## V6WMo3 in P21/m
r²SCAN results
W magnetic moment: -0.04 μ_B

## K4GeO4 in P-1
GW (G₀W₀@r2SCAN) results
calculated smallest valence-to-conduction band separation at the same k-point: 5.73 eV
QP renormalization factor Z_VBM: 0.77
Z_CBM: 0.87
calculated E_gap with SO coupling: 5.67 eV
calculated minimum direct band gap with spin-orbit coupling: 5.73 eV

## glassy Te72Si28
r2SCAN+rVV10 results
remark: a learned potential made the glass; its conductivities tend to be high
minimum thermal conductivity at 300 K (Cahill-Pohl model): 0.22 W/m·K
Cahill minimum lattice thermal conductivity κ_min at high temperature: 0.22 W/m·K
v_L: 2.10 km s⁻¹
transverse acoustic velocity: 1.14 km s⁻¹

## Rb3Ag in C2/m, spin-orbit: if heavy
r2SCAN with the coupling to phonons results
linear specific heat coefficient γ_el (r2SCAN, incl. any SOC correction): 6.91 mJ/(mol K²)

## NiCu in C2/m
r²SCAN results
Ni 3d projected DOS at the Fermi level (states/eV per Ni atom): 0.85
Cu 3d projected DOS at the Fermi level (states/eV per Cu atom): 0.15

## Sc2GaTiO6 in R-3
HSE results
calculated smallest valence-to-conduction band separation at the same k-point: 4.38 eV
ρ: 3.96 g/cm3

## Ba4AsSe3 in Pm-3m
r2SCAN+rVV10 results
As magnetic moment: 0.63 μ_B

## glassy Si0.3636N0.1818O0.4545, N vacancy (V_N), site-averaged
HSE results
remark: this method missed its lab check in oxides; a learned potential made the glass; HSE06 spreads holes too much in silica
E_t − E_V, vertical transition -1 → 0: 1.12 eV
vertical transition level (-1 → 0), depth below the conduction band minimum: 4.23 eV

## ordered K1.5Na0.5NpSe3 in C2/m
r2SCAN+rVV10 results
average volume per atom: 29.3 Å^3/atom

## ordered In0.75Al0.25P0.5Sb0.5 in Amm2
HSE results
calculated minimum direct energy gap: 0.647 eV

## pyrochlore Ca2Ta2O7, positive charge carriers (holes)
HSE06 with spin–orbit coupling results
S (900 K, doping 1e+18 cm⁻³): 818 μV K⁻¹
S (900 K, doping 1e+19 cm⁻³): 620 μV K⁻¹
S (900 K, doping 1e+20 cm⁻³): 422 μV K⁻¹
S (900 K, doping 1e+21 cm⁻³): 224 μV K⁻¹

## B20 MnSi, +1% uniaxial deformation along [001]
GGA-PBEsol results
net magnetization: 0.46 μB/atom
experiment: unstrained MnSi (P213): saturation moment per atom 0.2 μB (below Curie temperature)

## AgAsO4 in C2/c, at 600 kelvin
r²SCAN results
100 × F_cubic/F_harmonic at classical thermal displacements: 22
percent of heat-carrying phonon scattering due to four-phonon processes: 28
coherence contribution to lattice thermal conductivity in percent: 11

## GeO2 (100) (P4_2/mnm)/PbF4 (001) (I4/mmm) heterojunction
r2SCAN+rVV10 with HSE06 band edges results
valence-band offset (GeO2 minus PbF4): 1.17 eV
conduction-band offset (GeO2 minus PbF4): 1.17 eV

## CoTi3Sn2(PO4)6 in P1
r2SCAN+U results
V_zz(Co): 9.25 ×10²¹ V/m²
asymmetry parameter of the electric field gradient at Co: 0.18
magnitude of e²qQ/h at the Co site: 94.0 MHz
highest-frequency Co NQR line: 20.1 MHz

## Co2B in I4/mcm
optB88-vdW results
E_form: -0.20 eV/atom